At the DFT-r2SCAN level, RuZn3 (space group Pm-3m) (remark: metallic, and in good metals electrons carry most of the heat) shows a K/μ of 2.33, a longitudinal speed of sound of 5.21 km s⁻¹, a transverse speed of sound of 2.72 km s⁻¹, an average sound speed v_avg of 3.05 km s⁻¹, a Debye temperature θD of 382 K and a minimum lattice contribution to the thermal conductivity of 1.1 W/m·K.
At the DFT-r2SCAN level, tetragonal YIr2In7 (space group I4/mmm) shows an interband contribution to ε2 at 3 eV of 13 and an interband contribution to ε2 at 5 eV of 7.3.
At the the study of a defect (r2SCAN, against HSE06's band edges) level, Ge_As in monoclinic GaAl4As3P2 (space group P21) shows an energy of formation of the defect with the Fermi energy at the gap centre, in the growth limit that favours it of 0.61 eV.
At the r2SCAN + spin-orbit coupling level, electrons in InAl3P4 (space group P-43m) shows a S (300 K, doping 1e+18 cm⁻³) of -510 μV/K, a S (300 K, doping 1e+19 cm⁻³) of -313 μV/K, a S (300 K, doping 1e+20 cm⁻³) of -134 μV/K and a S (300 K, doping 1e+21 cm⁻³) of -39 μV/K.
At the optPBE-vdW level, trigonal SnPt3S6Se2 (space group P3m1) shows a volume per atom of 21.6 Å^3/atom.
At the DFT-r2SCAN level, tetragonal CaCuIn6 (space group P4/mmm) shows an optical absorption per unit volume of a small spherical particle in water between 400 and 700 nm of 9.7 μm²/μm³ and an optical absorption per unit volume of a small spherical particle in water between 700 and 1350 nm of 3.3 μm²/μm³.
At the DFT-r2SCAN level, tetragonal Er5Ni2In (space group I4/mcm) (remark: 4f levels left out) shows a calculated energy gap of 0.00 eV.
At the r2SCAN+rVV10 level, RuAl(110) (Pm-3m) deposited on ScAl3(100) (Pm-3m) shows a work of separation W_sep of 4.01 J m⁻², a minimum distance across the interface d_min of 2.50 Å and a work function difference (RuAl minus ScAl3) of 0.37 eV.
According to DFT-r2SCAN, orthorhombic LaYCoCu (space group Amm2) has an unscreened free-carrier plasma energy ħω_p of 3.40 eV, a minimum unscreened ħω_p over polarizations of 2.61 eV, an energy of the lowest-lying plasmon of 6.67 eV, a plasmonic figure of merit −ε′/ε″ at 633 nm of 0.17, a fraction of incident sunlight absorbed by an opaque specimen of 41 % and a visible light transmittance of a 10 nm film of 28 %.
At the rVV10 level, orthorhombic YSeI (space group Pmmn) shows a formation energy of -1.86 eV atom⁻¹.
According to r2SCAN+U, Cu2VO3(AsO4) (space group Cm) has an energy above the hull (EAH) of 9 meV per atom and a calculated density of 4.44 g cm⁻³.
At the PET-MAD-S 1.6+D3(BJ) (machine-learned potential) level, monoclinic La2YF3At6 (space group Cm) shows a volume per atom of 31.4 Å^3/atom.
According to DFT-r2SCAN, tetragonal ZrV2Al5 (space group I4/mmm) has a V quadrupolar coupling constant CQ (absolute value) of 2.00 MHz and a frequency of the uppermost V NQR line of 0.428 MHz.
According to DFT-r2SCAN, cubic PdCu4Sb (space group F-43m) ([001], [110] shear strain component = +1.12%) has a wavenumber of the lowest-lying optical phonon at the Brillouin zone centre (negative if imaginary) of 40.91 cm-1.
According to CCSD(T) embedded in RPA+, He migration by the interstitial mechanism in HfO2 (monoclinic, charge 0) (remark: this method missed its lab check) has a diffusion barrier in the (1 0 0) plane of 1.81 eV.
According to DFT-r2SCAN, monoclinic V4Al5 (space group C2/m) has a bulk modulus of 118 GPa.
At the r2SCAN + spin-orbit coupling level, tetragonal CsPb(BF4)Cl2 (space group P-4m2) shows a spin-splitting energy ΔE (VB) of 0.00 meV and a conduction-band spin splitting of 1700 meV.
According to rev-vdW-DF2, trigonal W2SSeTe2 (space group P3m1) has a volume per atom of 22.2 Å^3/atom.
Experimentally, ErSi2 (P6/mmm) has a = 3.78 Å (hexagonal). According to HSE06+D3, AlB2-type ErSi2 has a lattice constant a of 3.984 Å and a c-axis lattice parameter of 3.816 Å.
According to r2SCANh, orthorhombic TbCoO3 has a calculated density of 8.67 g cm⁻³ and an energy relative to the most stable decomposition products of -30 meV per atom.
At the DFT-r2SCAN level, monoclinic RbSrNbO4 (space group P21/m) shows an EFG tensor eigenvalue Vzz for Rb of -4.97 ×10²¹ V/m², a ηQ(Rb) of 0.23, a Rb quadrupolar coupling constant CQ (absolute value) of 16.0 MHz, a frequency of the uppermost Rb NQR line of 8.09 MHz, an EFG tensor eigenvalue Vzz for Sr of 2.75 ×10²¹ V/m² and a ηQ(Sr) of 0.80.
At the DFT-r2SCAN level, neutral V_Si in monoclinic NiPt3Si4 (space group P21/m) (in the silicon-rich limit, 2e position at fractional coordinates 0.82, 0.25, 0.04) shows a defect formation energy of 0.28 eV.
According to HSE06 + spin-orbit coupling, holes in tetragonal AgInGeSe4 (space group I-4) has a S (600 K, doping 1e+18 cm⁻³) of 672 μV/K, a S (600 K, doping 1e+19 cm⁻³) of 476 μV/K, a S (600 K, doping 1e+20 cm⁻³) of 300 μV/K and a S (600 K, doping 1e+21 cm⁻³) of 157 μV/K.
At the HSE06 + spin-orbit coupling level, holes in orthorhombic CuPtPS2 (space group Cmc21) shows a S (300 K, doping 1e+18 cm⁻³) of 411 μV/K, a S (300 K, doping 1e+19 cm⁻³) of 219 μV/K, a S (300 K, doping 1e+20 cm⁻³) of 68 μV/K and a S (300 K, doping 1e+21 cm⁻³) of 16 μV/K.